Simulation summary

tetragonal ordered In$_{0.75}$Al$_{0.25}$P$_{0.5}$Sb$_{0.5}$ in P-4m2 / DFT (LDA) / unit-cell volume (8 atoms): 219.6 Å³
monoclinic ZrTeSe in Cm / vdW-DF3-opt2 / conventional cell volume (12 atoms): 288.9 Å³
trigonal PdO$_{2}$ (palladium dioxide) in P-3m1 / r2SCAN+rVV10 / cell volume: 33.36 Å³ / number of atoms in the cell: 3 / volume per atom: 11.12 Å³
orthorhombic SnGe$_{2}$N$_{4}$ in Imma / r2SCAN+rVV10 / conventional cell volume (28 atoms): 306.1 Å³
anatase titanium dioxide / DFT-r2SCAN / cell volume V (12 atoms): 137.5 Å³
O1-nickel dioxide / PBE+D3(BJ) / unit cell volume: 30.20 Å³ / number of atoms in the cell: 3
monoclinic ordered In$_{0.75}$Ga$_{0.25}$As$_{0.25}$P$_{0.75}$ in Pm / MACE-MPA-0+D3(BJ) (machine-learned potential) / unit-cell volume: 201.1 Å³ / number of atoms in the cell: 8 / volume per atom: 25.14 Å³
rhombohedral SnMnBr$_{6}$ in R-3 / HISS / volume of the unit cell (hexagonal axes, Z = 3): 691.1 Å³ / volume per atom: 28.79 Å³
monoclinic TiAg$_{4}$Te$_{3}$S in Cm / DFT-r2SCAN / unit cell volume (Z = 2): 494.9 Å³ / volume per atom: 27.49 Å³
KLi2As in Pmmn / PBE0-1/3 / unit-cell volume: 184.1 Å³ / number of atoms in the cell: 8 / volume per atom: 23.01 Å³
trigonal Cu$_{3}$CsSSe in P3m1 / r2SCAN+SOC / unit cell volume (6 atoms): 170.8 Å³
cubic ScSe (scandium monoselenide) in F-43m / SevenNet-0 (machine-learned potential) / unit cell volume (8 atoms): 221.6 Å³ / volume per atom: 27.70 Å³
tetragonal InAuBa$_{2}$O$_{4}$ in P4/mmm / DFT-PBEsol / conventional cell volume: 145.4 Å³ / number of atoms in the cell: 8
orthorhombic Hg$_{3}$CdS$_{2}$Te$_{2}$ in Cmm2 / Stillinger-Weber (force field) / volume of the conventional unit cell: 465.2 Å³ / number of formula units Z: 2 / volume per atom: 29.08 Å³
tetragonal ordered Mg$_{0.2}$Cd$_{0.8}$Se in I-4m2 / DFT (LDA) / volume of the unit cell: 536.7 Å³ / number of atoms in the cell: 20 / volume per atom: 26.83 Å³
Zn2SiO4 in I-42m / PET-OMat-S+D3(BJ) (machine-learned potential) / unit cell volume: 175.4 Å³ / number of formula units Z: 2
monoclinic In$_{3}$Al$_{2}$Cu$_{3}$Ni$_{2}$ in Cm / MACE-MPA-0 (machine-learned potential) / unit-cell volume: 314.2 Å³ / number of atoms in the cell: 20
cubic AgNiSc$_{2}$ in Fm-3m / PET-OMat-S (machine-learned potential) / unit cell volume (Z = 4): 289.2 Å³ / volume per atom: 18.07 Å³
orthorhombic SnSrRa in Pnma / DFT-r2SCAN / cell volume V (12 atoms): 522.1 Å³
orthorhombic IrOsRe in Pnma / DFT-r2SCAN / unit cell volume: 170.6 Å³ / number of formula units Z: 4
monoclinic Na$_{3}$BSe$_{2}$S in Cc / r2SCAN+D3(BJ) / unit cell volume (28 atoms): 607.5 Å³
rhombohedral AlBiTiScO$_{6}$ in R3 / CHGNet 0.3.0 (machine-learned potential) / unit-cell volume (hexagonal axes, 30 atoms): 353.5 Å³
phenacite-type lithium tungstate / DFT-HSE06 / cell volume V (hexagonal axes, Z = 18): 1725 Å³
rhombohedral BiSb (bismuth antimonide) in R3m / DFT-r2SCAN / unit cell volume (hexagonal axes): 204.8 Å³ / number of formula units Z: 3
orthorhombic Ag$_{3}$Cu$_{3}$Pt$_{2}$La$_{4}$ in Fmm2 / BEEF-vdW (remark: doubtful: it relaxed to a cell whose proportions differ from the given one's by over 8%) / volume of the conventional unit cell (48 atoms): 1134 Å³ / volume per atom: 23.63 Å³
monoclinic GaBr$_{3}$ (gallium tribromide) in P2$_{1}$/c / r2SCAN-L / volume of the unit cell: 551.5 Å³ / number of atoms in the cell: 16
orthorhombic AlGa$_{5}$N$_{6}$ in Cmmm / PET-OMat-S (machine-learned potential) / cell volume V: 229.3 Å³ / number of formula units Z: 2 / volume per atom: 9.554 Å³
Pd3CuSn2 in Immm / PET-OMAD-S (machine-learned potential) / volume of the conventional unit cell: 199.1 Å³ / number of atoms in the cell: 12
orthorhombic Hf$_{2}$Ca$_{3}$O$_{7}$ in Cmc2$_{1}$ / HSEsol / volume of the conventional unit cell (48 atoms): 625.0 Å³
trigonal Cs$_{2}$ReF$_{6}$ (cesium hexafluororhenate(IV)) in P-3m1 / DFT-PBEsol / volume of the conventional unit cell: 167.6 Å³ / number of formula units Z: 1
orthorhombic SnPb$_{2}$SeTe$_{2}$ in Imm2 / CHGNet 0.3.0 (machine-learned potential) / cell volume: 393.2 Å³ / number of atoms in the cell: 12
monoclinic WOCl$_{2}$ (tungsten oxydichloride) in C2/m / r2SCAN+rVV10 / unit cell volume: 302.4 Å³ / number of atoms in the cell: 16